DFT results

Task: estimate the r²SCAN result for tetragonal Mg5SeS4 in I4/m, no. 87 (carriers: holes, per-atom: 0.1).
Answer: r2SCAN-calculated critical temperature for superconductivity at a hole doping level of 0.1 per atom 0.9 K, anisotropic T_c at a doping of 0.1 holes per atom (r2SCAN) 1.0 K, EPC constant λ at a p-type doping level of 0.1 holes/atom (r2SCAN) 0.43 and Allen–Dynes log-average phonon frequency (0.1 holes/atom, r2SCAN) 16.1 meV

Task: estimate the r²SCAN result for arsenopyrite-type RhP2 in P21/c (carriers: holes, per-atom: 0.1).
Answer: r2SCAN-calculated critical temperature for superconductivity at a hole doping level of 0.1 per atom 5.8 K, anisotropic T_c at a doping of 0.1 holes per atom (r2SCAN) 6.5 K, EPC constant λ at a p-type doping level of 0.1 holes/atom (r2SCAN) 0.65 and Allen–Dynes log-average phonon frequency (0.1 holes/atom, r2SCAN) 19.2 meV